First-principles data

With r²SCAN+rVV10, we obtain for RaCuP (P63/mmc) a cell volume (12 atoms) of 292.6 Å³ and a volume per atom of 24.38 Å³.
With SOGGA11, we obtain for Li2NaAuO (P4/mmm) a cell volume of 73.55 Å³ and a number of formula units Z of 1.
With AM05, we obtain for Sc2Zr6SO (Fm-3m) a cell volume of 814.1 Å³, a number of formula units Z of 4 and a volume per atom of 20.35 Å³.
With HSE06+D3, we obtain for In2SSe2 (R-3m) a cell volume (hexagonal axes) of 369.5 Å³ and a number of formula units Z of 3.
With rVV10, we obtain for InAlO3 (Cmc21) a cell volume (Z = 4) of 252.8 Å³ and a volume per atom of 12.64 Å³.
Calculations on Ti2HfC3 (I4/mmm) with PET-OMAD-S (machine-learned potential) yield a cell volume (12 atoms) of 129.5 Å³.
Calculations on C (Fd-3m) with CHGNet 0.3.0 (machine-learned potential) yield a cell volume (8 atoms) of 45.60 Å³ and a volume per atom of 5.700 Å³.
Calculations on Ta3Mo2WB6 (C2) with PET-OMat-S (machine-learned potential) yield a cell volume (24 atoms) of 261.0 Å³.
With r2SCAN meta-GGA, we obtain for ZnO (P42/mnm) a cell volume (8 atoms) of 98.72 Å³.
With r2SCAN meta-GGA, we obtain for Co2NiIr (I-4m2) a cell volume of 94.72 Å³, a number of formula units Z of 2 and a volume per atom of 11.84 Å³.
Calculations on SnSSe (P63mc) with PBE+D3(BJ) yield a cell volume of 137.3 Å³ and a number of formula units Z of 2.
With DFT (PBEsol), we obtain for TiWO5 (Pmn21) a cell volume of 182.1 Å³ and a number of atoms in the cell of 14.